DFT results

[PET-OMat-S (machine-learned potential)] In3Ga4AlAs8 (space group Pm): cell volume (16 atoms) = 413.9 Å³, volume per atom = 25.87 Å³
[HSE06+D3] MoPt2-type VPt2: unit cell volume = 83.46 Å³, number of formula units Z = 2
[GGA-PBEsol] CdHgZn2S4 (space group I-42m): unit-cell volume = 352.1 Å³, number of formula units Z = 2
[r²SCAN] tetragonal LaCuAl3 (space group I4mm): volume of the conventional unit cell = 196.0 Å³, number of formula units Z = 2
[revTPSS] hexagonal IrSi3 (iridium trisilicide) (space group P63mc): unit cell volume (Z = 2) = 121.0 Å³
[r²SCAN] rhombohedral Ag3VS3Se (space group R3m): conventional cell volume (hexagonal axes) = 652.2 Å³, number of formula units Z = 3, volume per atom = 27.17 Å³
[PET-OMat-S (machine-learned potential)] trigonal SnGe5Si2 (space group P3m1): unit cell volume (8 atoms) = 194.7 Å³
[r²SCAN] orthorhombic Nb14WRh (space group Cmmm): unit cell volume (Z = 2) = 561.0 Å³
[r²SCAN] CsSc18As12Te9 (space group P-62m): unit-cell volume (Z = 1) = 1052 Å³
[GFN1-xTB (tight binding)] trigonal In2GaBN4 (space group P3m1): volume of the unit cell (Z = 1) = 105.0 Å³
[r2SCAN+rVV10] orthorhombic SOF2 (thionyl difluoride) (space group Pmn21): cell volume V (Z = 2) = 122.5 Å³, volume per atom = 15.31 Å³
[r²SCAN] monoclinic Ba2CuCoN2 (space group P2/c): cell volume = 494.6 Å³, number of atoms in the cell = 24
[GGA-PBEsol] Cu2MnSn (space group Fm-3m): volume of the conventional unit cell (Z = 4) = 229.4 Å³
[r²SCAN] hexagonal NaTaSe2 (space group P63/mmc): cell volume V = 161.4 Å³, number of atoms in the cell = 8
[TM] hexagonal BaSn2 (space group P63/mmc): cell volume V = 208.0 Å³, number of formula units Z = 2
[GGA-PBEsol] monoclinic Lu4Nb5Mo3Ga6C6 (space group Cm): volume of the conventional unit cell = 716.6 Å³, number of formula units Z = 2, volume per atom = 14.93 Å³
[GGA-PBEsol] PbSnSeS (space group Pmm2): conventional cell volume (8 atoms) = 209.1 Å³
[GGA-PBEsol] rhombohedral Ge4Te3Se (space group R3m): cell volume (hexagonal axes) = 633.5 Å³, number of atoms in the cell = 24, volume per atom = 26.39 Å³
[GGA-PBEsol] tetragonal Cu2HgSiS4 (space group I-42m): unit-cell volume = 300.1 Å³, number of atoms in the cell = 16, volume per atom = 18.76 Å³
[HSE06+D3] CuZn4AsTe3 (space group P63mc): unit cell volume (Z = 2) = 433.1 Å³
[r²SCAN] CeMn2SiN (space group Cmcm): conventional cell volume = 302.2 Å³, number of formula units Z = 4, volume per atom = 15.11 Å³
[BLYP] InAlN2 (space group R-3m): unit cell volume (hexagonal axes, 12 atoms) = 136.2 Å³, volume per atom = 11.35 Å³
[r2SCAN+rVV10] monoclinic PaS2Br2 (space group C2/m): cell volume V (20 atoms) = 593.0 Å³, volume per atom = 29.65 Å³
[GGA-PBEsol] hexagonal Rh5B4 (space group P63/mmc): unit-cell volume = 190.8 Å³, number of formula units Z = 2